AlCuBr$_4$ (#12) by LDA => volume of the conventional unit cell 278.8 Å³, number of atoms in the cell 12, volume per atom 23.24 Å³
chalcopyrite AgGaSe2 (I-42d) by r2SCAN+rVV10 => volume of the conventional unit cell 391.5 Å³, number of atoms in the cell 16
MoMn (Cmmm) by PBE => volume of the conventional unit cell 55.08 Å³, number of formula units Z 2
GaZnBaO (#129) by r2SCAN => volume of the conventional unit cell (Z = 2) 155.9 Å³
Sn$_2$Nb (#70) by HSE06 => volume of the conventional unit cell (Z = 16) 1066 Å³
SnSiO$_4$ (#109) by rigid-ion Morse (force field) => volume of the conventional unit cell 245.0 Å³, number of formula units Z 4
P$_4$N$_3$Cl$_{11}$ (#146) by r2SCAN+D4 => volume of the conventional unit cell (hexagonal axes) 1398 Å³, number of formula units Z 3
Ga$_2$BaH$_2$ (#164) by PBEsol => volume of the conventional unit cell 83.18 Å³, number of formula units Z 1
Ga$_2$TeSe (#160) by PET-OMat-S+D3(BJ) (machine-learned potential) => volume of the conventional unit cell (hexagonal axes) 323.9 Å³, number of formula units Z 3
Sc$_2$PC (#166) by optB88-vdW => volume of the conventional unit cell (hexagonal axes, Z = 3) 186.4 Å³
Ti$_2$BiKO$_6$ (#99) by r2SCAN+D3(BJ)-ATM => volume of the conventional unit cell 124.7 Å³, number of formula units Z 1
ZnCu$_2$Cl$_4$ (#111) by OFR2 => volume of the conventional unit cell (Z = 1) 144.1 Å³